Simulation summary

Calculations on trigonal Hf3SSe2Te3 [#156] ((0001) biaxial strain, ε = -1.5%) with rVV10 (remark: doubtful) yield a strain energy per atom of 4.080 meV/atom.

With HISS+SOC, we obtain for Pb4Se2STe [Cm] (-1% uniaxial strain along [001]) a strain energy per atom of 0.376 meV/atom and a uniaxial tensile stress (negative in compression) of 0.341 GPa.

Calculations on ZnSnSb2 [I-42d] (+2.4% biaxial strain in the (001) plane) with optPBE-vdW yield a strain energy per atom of 6.254 meV/atom and an average in-plane stress (tensile positive) of 1.281 GPa.

With PBEsol+D3(BJ), we obtain for tetragonal RbNaS [#129] (-1% [001] uniaxial strain) a strain energy per atom of 0.298 meV/atom and a uniaxial tensile stress (negative in compression) of -0.292 GPa.

Calculations on tetragonal Cu2CdGeTe4 [#121] (-1.6% [001] uniaxial strain) with GGA-PBEsol yield a strain energy per atom of 0.801 meV/atom and a uniaxial tensile stress (negative in compression) of -0.563 GPa.

With r²SCAN, we obtain for monoclinic HfTi3Se8 [#12] ((001) biaxial strain, ε = -0.75%) a strain energy per atom of 0.999 meV/atom and an average in-plane stress (tensile positive) of -0.793 GPa.

Calculations on hexagonal PdO2 [#186] ((0001) biaxial strain, ε∥ = +1.5%, ε⊥ = 0) with rev-vdW-DF2 yield a strain energy per atom of 5.470 meV/atom and an average in-plane stress (tensile positive) of 5.397 GPa.

With PET-MAD-S 1.6 (machine-learned potential), we obtain for IrCu8 [I4/mmm] (+1.5% uniaxial strain along [110]) a strain energy per atom of 0.759 meV/atom and a uniaxial tensile stress (negative in compression) of 1.418 GPa.

Calculations on HfSe2 [R-3m] (-1.5% biaxial strain in the (0001) plane) with rev-vdW-DF2 yield a strain energy per atom of 5.084 meV/atom and an average in-plane stress (tensile positive) of -2.123 GPa.

Calculations on orthorhombic HfZr2Co3Zn3In3 [#44] ((001) biaxial strain, ε = +1.5%) with PET-MAD-S 1.6 (machine-learned potential) yield a strain energy per atom of 3.249 meV/atom and an average in-plane stress (tensile positive) of 2.146 GPa.

Calculations on chalcopyrite-type CuPN2 ((110) biaxial strain, ε = -0.8%) with GGA-PBEsol yield a strain energy per atom of 1.670 meV/atom and an average in-plane stress (tensile positive) of -3.560 GPa.

With r2SCAN+rVV10, we obtain for tetragonal TaP [#109] (+2% [001] uniaxial strain) a strain energy per atom of 4.365 meV/atom and a uniaxial tensile stress (negative in compression) of 4.564 GPa.